[r²SCAN+rVV10] Ba2InGa2Sb4 in C2/m: cell volume = 551.7 Å³, number of atoms in the cell = 18
[optB86b-vdW] HfZrS3Te in P3m1, trigonal: conventional cell volume = 143.9 Å³, number of formula units Z = 1
[r²SCAN] Sr2Ag2In in C2/m, monoclinic: cell volume = 591.4 Å³, number of atoms in the cell = 20
[r²SCAN] Rb2KLuF6 in P21/c: unit cell volume (Z = 2) = 386.8 Å³
[r²SCAN] Mo2FeNi6 in C2/m: cell volume V (Z = 2) = 209.5 Å³
[r²SCAN] Hf2Pt2In in P42/mnm: unit-cell volume = 381.0 Å³, number of formula units Z = 4, volume per atom = 19.05 Å³
[r²SCAN] HfPd2Cu in P4/mmm, tetragonal: unit cell volume = 61.47 Å³, number of atoms in the cell = 4
[r²SCAN+SOC] LaPdZn2Si in Imm2, orthorhombic: unit cell volume (Z = 2) = 188.1 Å³, volume per atom = 18.81 Å³
[r²SCAN+rVV10] Cu3HfTe4 in P-43m, cubic: conventional cell volume = 206.9 Å³, number of formula units Z = 1, volume per atom = 25.86 Å³
[PET-OMat-S (machine-learned potential)] GeSi13 in Cm, monoclinic: unit cell volume (28 atoms) = 577.2 Å³, volume per atom = 20.61 Å³
[rev-vdW-DF2] YPd2Al3 in P6/mmm, hexagonal: conventional cell volume (6 atoms) = 105.3 Å³, volume per atom = 17.55 Å³
[r²SCAN] B2 TiPd in Pm-3m, cubic: unit-cell volume (2 atoms) = 31.52 Å³, volume per atom = 15.76 Å³
[LDA] Si3NbO8 in Cmmm: cell volume = 204.1 Å³, number of formula units Z = 2
[GFN1-xTB (tight binding)] CoSi2 (cobalt disilicide) in C2/m, monoclinic: cell volume = 167.0 Å³, number of atoms in the cell = 12, volume per atom = 13.91 Å³
[optB88-vdW] ScPtPdZn in I-4m2, tetragonal: volume of the conventional unit cell (8 atoms) = 128.3 Å³
[PBEsol] Pb2ZrSnO6 in Fm-3m, cubic: cell volume (Z = 4) = 554.1 Å³, volume per atom = 13.85 Å³
[HSE06+D3(BJ)] In3GaSe3S in R3m, rhombohedral: cell volume V (hexagonal axes) = 630.0 Å³, number of formula units Z = 3
[PBEsol] SrZrRh2 in P4/mmm, tetragonal: unit cell volume = 78.82 Å³, number of formula units Z = 1
[r²SCAN+U] Cd2AuPuO6 in C2/m, monoclinic: unit cell volume = 297.2 Å³, number of formula units Z = 2
[r²SCAN+D4+SOC] C3BrN in P21/m, monoclinic: unit-cell volume (Z = 2) = 188.2 Å³, volume per atom = 18.82 Å³
[r²SCAN+U] AgCu2TeO6 in C2/c, monoclinic: unit-cell volume = 542.8 Å³, number of atoms in the cell = 40
[r²SCAN] LiGa2Te2Cl3 in Imm2, orthorhombic: conventional cell volume = 461.6 Å³, number of formula units Z = 2
[r²SCAN] Mn5Co6Si in Immm, orthorhombic: conventional cell volume = 270.7 Å³, number of atoms in the cell = 24, volume per atom = 11.28 Å³
[PBEsol] BaSrMgAs2 in Cm: unit-cell volume = 597.7 Å³, number of atoms in the cell = 20